Hf2CrMn3 (R-3m), -1.2% biaxial strain in the (10-10) plane / PBEsol+DMFT / Sommerfeld constant: 33.234 mJ/(mol K²)